First-principles data

We ran MACE-MPA-0 (machine-learned potential) on CdCuGa4O8 in F-43m and found that its lowest optical phonon frequency at Γ (imaginary shown as negative) is 112.6 cm-1.

We ran SevenNet-l3i5 (machine-learned potential) on Sn2GeSi in P-4m2 and found that its lowest optical phonon frequency at Γ (imaginary shown as negative) is 74.93 cm-1.

We ran PBEsol on Li3Sb in Fm-3m and found that its lowest optical phonon frequency at Γ (imaginary shown as negative) is 179.6 cm-1, its mean clamped-ion dielectric constant is 10.04, its mean long-wavelength refractive index is 3.169 and its birefringence Δn (n_e − n_o) is 0.000.

We ran MACE-MPA-0 (machine-learned potential) on TaTiW2 in P4mm and found that its lowest optical phonon frequency at Γ (imaginary shown as negative) is 111.2 cm-1.

When I2KN2Sc in P4/mbm is calculated with PET-OMat-S (machine-learned potential), the lowest optical phonon frequency at Γ (imaginary shown as negative) is -59.18 cm-1.

When Zr2RuC in P63/mmc is calculated with r2SCAN, the lowest optical phonon frequency at Γ (imaginary shown as negative) is 55.34 cm-1.

We ran PET-OMat-S (machine-learned potential) on AlGaInP3 in Cm and found that its lowest optical phonon frequency at Γ (imaginary shown as negative) is 78.00 cm-1.

We ran LDA on tetragonal perovskite BaO3Ti and found that its lowest optical phonon frequency at Γ (imaginary shown as negative) is -90.15 cm-1.

We ran Stillinger-Weber (force field) on Cd4Te5Zn in R3m and found that its lowest optical phonon frequency at Γ (imaginary shown as negative) is 28.42 cm-1.

When AlAs4Ga3 in P3m1 (+1.5% [0001] uniaxial strain) is calculated with PBEsol, the lowest optical phonon frequency at Γ (imaginary shown as negative) is 47.81 cm-1.

When AuF4Ga in Cmmm is calculated with PBE+D3(BJ), the lowest optical phonon frequency at Γ (imaginary shown as negative) is -45.81 cm-1.

We ran SevenNet-l3i5 (machine-learned potential) on K2ZnF4 in I4/mmm and found that its lowest optical phonon frequency at Γ (imaginary shown as negative) is 93.84 cm-1.